Simulation summary

DFT-r2SCAN predicts that WMoO4 (space group P-1, #2) has a N(EF) with SOC of 0.18 per eV per atom.

DFT-r2SCAN gives EuGd2BeO5 (space group P2_1/c, #14) a bandgap pressure coefficient αP of -1.5 meV/GPa, a theoretical change in band gap per unit volumetric strain of 0.22 eV, a theoretical direct band gap deformation potential ∂Eg,dir/∂ln V of 0.19 eV, a logarithmic volume derivative of the magnetic moment of 0.03 and an incompressibility K of 148 GPa.